First-principles data

LiCo2F6 [P42nm] / r2SCAN+U shifted to the HSE06 gap / computed onset above band gap 0.08 eV / onset of direct absorption at 10 per μm 3.00 eV / direct absorption at 589 nm 0.62 per μm / efficiency of an ideal solar cell 0.5 μm thick by direct absorption 11.0 %
Sr2CoIrO6 [P-1] / r2SCAN+U shifted to the HSE06 gap / computed onset above band gap 0.16 eV / onset of direct absorption at 10 per μm 1.59 eV / direct absorption at 589 nm 34 per μm / efficiency of an ideal solar cell 0.5 μm thick by direct absorption 28.3 %
Ba5P2O2 [Ima2] / r2SCAN+rVV10 shifted to the HSE06 gap / computed onset above band gap 0.09 eV / onset of direct absorption at 10 per μm 2.34 eV / direct absorption at 589 nm 3.8 per μm / efficiency of an ideal solar cell 0.5 μm thick by direct absorption 22.2 %
F4 K1 Na1 Rb1 [Cmc21] / r2SCAN shifted to the HSE06 gap / computed onset above band gap 0.04 eV / onset of direct absorption at 10 per μm 2.22 eV / direct absorption at 589 nm 0.00 per μm / efficiency of an ideal solar cell 0.5 μm thick by direct absorption 12.2 %
Cd1 P2 Rb2 Sr1 [Pmc21] / r2SCAN+rVV10 shifted to the HSE06 gap / computed onset above band gap 0.06 eV / onset of direct absorption at 10 per μm 2.49 eV / direct absorption at 589 nm 5.1 per μm / efficiency of an ideal solar cell 0.5 μm thick by direct absorption 30.1 %
Bi2 K2 S3 Se1 [P1] / r2SCAN shifted to the HSE06 gap + SOC / computed onset above band gap 0.16 eV / onset of direct absorption at 10 per μm 2.18 eV / direct absorption at 589 nm 7.8 per μm / efficiency of an ideal solar cell 0.5 μm thick by direct absorption 26.3 %
C8H16N4S2 [P-1] / r2SCAN+rVV10 shifted to the HSE06 gap / computed onset above band gap 0.14 eV / onset of direct absorption at 10 per μm 3.89 eV / direct absorption at 589 nm 0.00 per μm / efficiency of an ideal solar cell 0.5 μm thick by direct absorption 6.9 %
Ba2SiAs2 [P21/c] / r2SCAN+rVV10 shifted to the HSE06 gap / computed onset above band gap 0.38 eV / onset of direct absorption at 10 per μm 1.81 eV / direct absorption at 589 nm 20 per μm / efficiency of an ideal solar cell 0.5 μm thick by direct absorption 18.8 %
Na3 Np1 S6 Sc2 [C2/m] / r2SCAN shifted to the HSE06 gap / computed onset above band gap 0.14 eV / onset of direct absorption at 10 per μm 2.19 eV / direct absorption at 589 nm 6.0 per μm / efficiency of an ideal solar cell 0.5 μm thick by direct absorption 22.0 %
Ba2 Cu3 F2 O4 [I4/mmm] / r2SCAN shifted to the HSE06 gap / computed onset above band gap 1.02 eV / onset of direct absorption at 10 per μm 3.51 eV / direct absorption at 589 nm 0.00 per μm / efficiency of an ideal solar cell 0.5 μm thick by direct absorption 0.8 %
CsCdPuSe3 [Cmcm] / r2SCAN+rVV10 shifted to the HSE06 gap / computed onset above band gap 0.56 eV / onset of direct absorption at 10 per μm 2.98 eV / direct absorption at 589 nm 0.00 per μm / efficiency of an ideal solar cell 0.5 μm thick by direct absorption 8.1 %
Na2SeS [P-6m2] / r2SCAN shifted to the HSE06 gap / computed onset above band gap 0.02 eV / onset of direct absorption at 10 per μm 3.20 eV / direct absorption at 589 nm 2.9 per μm / efficiency of an ideal solar cell 0.5 μm thick by direct absorption 25.8 %